Computed values

Crystal & Space group & Functional & Hull distance [meV per atom] & E$_{coh}$ per atom [eV/atom] & Electronic density of states at the Fermi level N(E$_{F}$) [per eV per atom] & Band value of the electronic specific heat coefficient [mJ/(mol K²)] & Mass density [g cm⁻³] & Energy of formation including the spin-orbit interaction [eV/atom] \\
\hline
HfCrGe & Pnma & DFT-r2SCAN & 12 & 5.09 & 0.55 & 3.90 & 10.07 & -0.509 \\
rhombohedral Pt$_{3}$Ag$_{3}$Te$_{8}$ & No. 166 & r2SCAN+rVV10 & 110 & 3.61 & 0.57 & 18.8 & 8.45 & -0.174 \\
monoclinic Y$_{4}$CTe$_{2}$Se & No. 10 & DFT-r2SCAN & 14 & 5.37 & 0.34 & 6.32 & 5.90 & -1.465 \\
monoclinic ReMgSr$_{2}$N$_{4}$ & No. 11 & DFT-r2SCAN & 5 & 4.91 & 0.14 & 2.72 & 6.02 & -0.908 \\